First-principles data

| Crystal | Space group | Method | Result |
|---|---|---|---|
| AuPt₃B | C2/m | r2SCAN | E_above_hull 0.0 meV per atom; cohesive energy 5.54 eV atom⁻¹; Fermi-level density of states 0.31 per eV per atom; unrenormalized Sommerfeld coefficient γ0 3.65 mJ/(mol K²); crystallographic density Dx 18.02 g/cm³; ΔEf with SOC -0.183 eV atom⁻¹ |
| AgCuSc₂ | Fm3̄m | r2SCAN | E_above_hull 25 meV per atom; cohesive energy 3.95 eV atom⁻¹; Fermi-level density of states 0.64 per eV per atom; unrenormalized Sommerfeld coefficient γ0 6.00 mJ/(mol K²); crystallographic density Dx 5.86 g/cm³ |